DFT results

| crystal | space group | theory | result |
|---|---|---|---|
| Hf3SSe3Te2 | P3m1, No. 156 | r2SCAN+rVV10 | unit cell volume (9 atoms) 238.7 Å³ |
| Au3Cu3Sn5In | P3m1, No. 156 | r2SCAN | unit cell volume (Z = 1) 248.1 Å³ |
| Cr3Si-type Nb3Pt | - | SG4 | unit cell volume 134.8 Å³; number of atoms in the cell 8 |
| MnZr7(P2O7)8 | P-1, No. 2 | PBE0 | unit cell volume (80 atoms) 1155 Å³; volume per atom 14.44 Å³ |
| Zr2CN | P4/mmm, No. 123 | PBE | unit cell volume 50.56 Å³; number of atoms in the cell 4 |
| HfW2N4 | Pmc2_1, No. 26 | r2SCAN | unit cell volume (14 atoms) 158.1 Å³ |
| Mg2Pt3B | P4_332, No. 212 | r2SCAN | unit cell volume (24 atoms) 337.7 Å³ |
| TaWO4 | Cmmm, No. 65 | PBEsol | unit cell volume (12 atoms) 136.0 Å³; volume per atom 11.33 Å³ |
| Mg3Zr4 | I4/mmm, No. 139 | EAM (force field) | unit cell volume 312.8 Å³; number of formula units Z 2 |
| ThPaN3 | Pnma, No. 62 | r2SCAN | unit cell volume 315.8 Å³; number of formula units Z 4 |
| AgTaTe3 | Cmcm | r2SCAN | unit cell volume 524.6 Å³; number of formula units Z 4 |
| Sc4RhPt2Ga | R-3m | MACE-MPA-0 (machine-learned potential) | unit cell volume (hexagonal axes, Z = 3) 429.4 Å³ |
| HfSiO4 | I41/amd | PBE0 | unit cell volume (Z = 4) 258.7 Å³ |
| HfIr6Sn | Amm2, No. 38 | PBEsol | unit cell volume 728.6 Å³; number of atoms in the cell 48; volume per atom 15.18 Å³ |
| SiO2 | C222_1, No. 20 | r2SCAN | unit cell volume (24 atoms) 357.8 Å³ |
| Na3TaO4 | Pmn2_1, No. 31 | r2SCAN | unit cell volume 251.0 Å³; number of atoms in the cell 16 |
| TiAg4Al | Cmmm, No. 65 | PBEsol | unit cell volume (12 atoms) 193.5 Å³ |
| WMoS4 | Cm, No. 8 | HSE06+D3(BJ) | unit cell volume (12 atoms) 199.8 Å³; volume per atom 16.65 Å³ |
| Ba2ZrPbO6 | P4/mmm, No. 123 | PET-OMAD-S+D3(BJ) (machine-learned potential) | unit cell volume 148.8 Å³; number of atoms in the cell 10; volume per atom 14.88 Å³ |
| BaHfWO6 | P312 | r2SCAN | unit cell volume 142.1 Å³; number of formula units Z 1 |
| Pd4CdGa | P1 | r2SCAN | unit cell volume 93.94 Å³; number of atoms in the cell 6 |
| La2YCuO5 | P-3m1, No. 164 | r2SCAN | unit cell volume 311.9 Å³; number of atoms in the cell 18; volume per atom 17.33 Å³ |
| MgMnHfS4 | Imma | r2SCAN | unit cell volume 598.1 Å³; number of formula units Z 4; volume per atom 21.36 Å³ |
| K2Au | Fm-3m, No. 225 | r2SCAN | unit cell volume (12 atoms) 498.7 Å³ |
| YTlSSe | P-6m2 | HSE06 | unit cell volume 221.4 Å³; number of atoms in the cell 8 |
| CsTh2AsP2 | P-3m1 | r2SCAN+rVV10 | unit cell volume (6 atoms) 187.9 Å³ |
| perovskite LaNiO3 | R-3c, No. 167 | r2SCAN+SOC | unit cell volume (hexagonal axes, Z = 6) 333.5 Å³ |
| Pb2Ge7Si | Imm2, No. 44 | PET-OMAD-S (machine-learned potential) | unit cell volume (20 atoms) 513.9 Å³ |
| AgIn2SbSe2 | I-4m2, No. 119 | PBEsol | unit cell volume (12 atoms) 356.8 Å³ |
| Y4CuO7 | C2/m, No. 12 | PBEsol | unit cell volume (Z = 2) 303.2 Å³; volume per atom 12.63 Å³ |
| CdHg3S3Te | Pmn21 | r2SCAN | unit cell volume 448.5 Å³; number of formula units Z 2 |
| W2IrPt | P4/mmm | PET-OMAD-S (machine-learned potential) | unit cell volume (4 atoms) 59.54 Å³ |